Calculated properties

- C11H8FeN4O7 (P-1, No. 2): r2SCAN+rVV10 site moments (Fe) 3.55 μB
- BN (P63/mmc), C on N's site, in the growth that favours it most: r2SCAN+rVV10 with HSE06 band edges (remark: further charges may be stable; The perfect crystal gains by a distortion that a defect or a carrier set off in another calculation, so it is probably unstable at 0 K, and these numbers are for the undistorted form) formation energy with Fermi level in mid gap 1.51 eV
- rock-salt EuSe: HSEsol TO phonon at Γ 127 cm⁻¹; vs experiment: zone-centre TO phonon = 127 cm⁻¹ (face centered cubic)
- UNa4O5 (1 0 0) (I4/m, No. 87), Na-terminated, with O and Na beneath: r2SCAN meta-GGA filled surface states above valence top 0.32 eV, tensile surface stress averaged over directions 0.6 N/m
- HfGaGe (Cmcm): r2SCAN meta-GGA resistivity times mean free path along worst axis 20.0 ×10⁻¹⁶ Ω m²
- WNi6Ir (Fmmm): r2SCAN meta-GGA resistivity times mean free path along worst axis 16.3 ×10⁻¹⁶ Ω m²
- CsLiTeCl6 (P312), at 4 GPa: HSE06 hybrid DFT computed band gap 3.2 eV
- ZnCu2SiTe3S (1 1 -1) (Cm, No. 8), terminated by a half layer of Zn, with Te beneath, from the bulk band edges: HSE06 hybrid DFT surface electron affinity 3.6 eV
- Ga2La3P (Cmmm, No. 65): r2SCAN meta-GGA bulk modulus 60 GPa
- amorphous AlZnPOx (Al:Zn:P = 60:27:13): r2SCAN+rVV10 (remark: a learned potential made the glass) density 3.446 g/cm³, Young's modulus 110.649 GPa, mean coordination of the cations 4.290, mean bond length 1.814 Å, formation energy -2.733 eV/atom
- Ag2BaAs2 (P4/mmm, No. 123): r2SCAN meta-GGA elastic constant (C11) 99.1 GPa, elastic constant (C12) 40.2 GPa, elastic constant (C13) 45.7 GPa, elastic constant (C33) 79.4 GPa, elastic constant (C44) 15.9 GPa, elastic constant (C66) 26.8 GPa
- Pt4TiMg3 (P4/mmm, No. 123): r2SCAN meta-GGA mean Bader charge (Mg) 1.62 e, mean Bader charge (Ti) 1.52 e, mean Bader charge (Pt) -1.59 e